Computed values

Ga₃CoLa (I4mm, No. 107)
functional: LAK
unit cell volume (10 atoms): 196.1 Å³

CuPdYLa (Amm2, No. 38)
functional: r2SCAN+SOC
unit cell volume: 189.7 Å³
number of formula units Z: 2
volume per atom: 23.71 Å³

SrZnC₂N₄ (I4̄2d, No. 122)
functional: PBEsol
unit cell volume: 431.7 Å³
number of formula units Z: 4
volume per atom: 13.49 Å³

In2GaP3 (Cc)
functional: PBE
unit cell volume: 586.3 Å³
number of formula units Z: 4